First-principles data

[r²SCAN+rVV10] ThNBr (P4/nmm), calculated at 300 K: frequency ω at which the normalized cumulative κ_L reaches 50% = 72 cm⁻¹, frequency ω at which the normalized cumulative κ_L reaches 90% = 425 cm⁻¹
[r2SCAN] MgGeF6 (R-3), calculated at 300 K: frequency ω at which the normalized cumulative κ_L reaches 50% = 74 cm⁻¹, frequency ω at which the normalized cumulative κ_L reaches 90% = 230 cm⁻¹
[r²SCAN+rVV10] Ba-Mg-Bi compound BaMg2Bi2 (P-3m1), calculated at 600 K: frequency ω at which the normalized cumulative κ_L reaches 50% = 47 cm⁻¹, frequency ω at which the normalized cumulative κ_L reaches 90% = 72 cm⁻¹
[r2SCAN] copper uranium oxide CuUO4 (P21/c), calculated at 600 K: frequency ω at which the normalized cumulative κ_L reaches 50% = 57 cm⁻¹, frequency ω at which the normalized cumulative κ_L reaches 90% = 191 cm⁻¹
[r2SCAN] NdCrOS2 (C2/m), calculated at 600 K: frequency ω at which the normalized cumulative κ_L reaches 50% = 66 cm⁻¹, frequency ω at which the normalized cumulative κ_L reaches 90% = 223 cm⁻¹
[r²SCAN+rVV10] CuInTeS (I212121), calculated at 300 K: frequency ω at which the normalized cumulative κ_L reaches 50% = 32 cm⁻¹, frequency ω at which the normalized cumulative κ_L reaches 90% = 62 cm⁻¹
[r2SCAN] magnesium aluminum oxide MgAl10O16 (R3m), calculated at 600 K: frequency ω at which the normalized cumulative κ_L reaches 50% = 124 cm⁻¹, frequency ω at which the normalized cumulative κ_L reaches 90% = 234 cm⁻¹
[r2SCAN] half-Heusler TbNiSb (F-43m), calculated at 300 K: frequency ω at which the normalized cumulative κ_L reaches 50% = 74 cm⁻¹, frequency ω at which the normalized cumulative κ_L reaches 90% = 142 cm⁻¹
[r²SCAN+rVV10] Na2Pt(OH)6 (P-3), calculated at 300 K: frequency ω at which the normalized cumulative κ_L reaches 50% = 49 cm⁻¹, frequency ω at which the normalized cumulative κ_L reaches 90% = 161 cm⁻¹
[r2SCAN] Ba3Hf2ZrO9 (P-3m1), at 300 K: frequency ω at which the normalized cumulative κ_L reaches 50% = 92 cm⁻¹, frequency ω at which the normalized cumulative κ_L reaches 90% = 291 cm⁻¹
[r2SCAN] In6TeO12 (R-3), calculated at 300 K: frequency ω at which the normalized cumulative κ_L reaches 50% = 48 cm⁻¹, frequency ω at which the normalized cumulative κ_L reaches 90% = 140 cm⁻¹
[r²SCAN+rVV10] calcium selenide Ca6Se5 (C2/m), calculated at 600 K: frequency ω at which the normalized cumulative κ_L reaches 50% = 58 cm⁻¹, frequency ω at which the normalized cumulative κ_L reaches 90% = 118 cm⁻¹
[r2SCAN] FeSi-type PtAl, calculated at 300 K: frequency ω at which the normalized cumulative κ_L reaches 50% = 68 cm⁻¹, frequency ω at which the normalized cumulative κ_L reaches 90% = 104 cm⁻¹
[r2SCAN] ScGeTaO6 (P42nm), at 300 K: frequency ω at which the normalized cumulative κ_L reaches 50% = 68 cm⁻¹, frequency ω at which the normalized cumulative κ_L reaches 90% = 228 cm⁻¹
[r2SCAN] C40 TaGe2, calculated at 600 K: frequency ω at which the normalized cumulative κ_L reaches 50% = 69 cm⁻¹, frequency ω at which the normalized cumulative κ_L reaches 90% = 145 cm⁻¹
[r²SCAN+U] YCr(BO3)2 (R-3), calculated at 300 K: frequency ω at which the normalized cumulative κ_L reaches 50% = 79 cm⁻¹, frequency ω at which the normalized cumulative κ_L reaches 90% = 227 cm⁻¹
[r2SCAN] strontium molybdenum oxide SrMoO4 (P21/c), calculated at 300 K: frequency ω at which the normalized cumulative κ_L reaches 50% = 58 cm⁻¹, frequency ω at which the normalized cumulative κ_L reaches 90% = 324 cm⁻¹
[r2SCAN] Ca2Bi2O2S3 (C2/m), calculated at 300 K: frequency ω at which the normalized cumulative κ_L reaches 50% = 38 cm⁻¹, frequency ω at which the normalized cumulative κ_L reaches 90% = 189 cm⁻¹
[r2SCAN] KAlP4O12 (C2/m), calculated at 600 K: frequency ω at which the normalized cumulative κ_L reaches 90% = 611 cm⁻¹
[r²SCAN+U] double perovskite Ba2NiMoO6 (Fm-3m), at 300 K: frequency ω at which the normalized cumulative κ_L reaches 50% = 74 cm⁻¹, frequency ω at which the normalized cumulative κ_L reaches 90% = 226 cm⁻¹
[r²SCAN+rVV10] antifluorite Na2Se (Fm-3m), at 300 K: frequency ω at which the normalized cumulative κ_L reaches 50% = 65 cm⁻¹, frequency ω at which the normalized cumulative κ_L reaches 90% = 158 cm⁻¹
[r2SCAN] alpha-Tb2S3, calculated at 600 K: frequency ω at which the normalized cumulative κ_L reaches 50% = 51 cm⁻¹, frequency ω at which the normalized cumulative κ_L reaches 90% = 130 cm⁻¹
[r2SCAN] manganese boride MnB4 (Pnnm), calculated at 300 K: frequency ω at which the normalized cumulative κ_L reaches 50% = 163 cm⁻¹, frequency ω at which the normalized cumulative κ_L reaches 90% = 325 cm⁻¹
[r2SCAN] Li3SrMnN3 (R-3), at 600 K: frequency ω at which the normalized cumulative κ_L reaches 50% = 68 cm⁻¹, frequency ω at which the normalized cumulative κ_L reaches 90% = 198 cm⁻¹